First-principles data

At the r2SCAN level, V<sub>9</sub>Mn<sub>2</sub> (space group No. 12) shows a ρλ product along the least favorable axis of 8.88 ×10⁻¹⁶ Ω m².

At the r2SCAN level, Ti<sub>2</sub>CrIr<sub>2</sub>AuAl<sub>2</sub> (space group No. 115) shows a ρλ product along the least favorable axis of 22.7 ×10⁻¹⁶ Ω m² and a transport spin polarization of 46 %.

At the r2SCAN level, Rh<sub>3</sub>InPbS<sub>2</sub> (space group No. 166) shows a ρλ product along the least favorable axis of 112 ×10⁻¹⁶ Ω m².

According to r2SCAN, Sr<sub>2</sub>Mg<sub>3</sub>Ag (space group No. 166) has a ρλ product along the least favorable axis of 17.8 ×10⁻¹⁶ Ω m².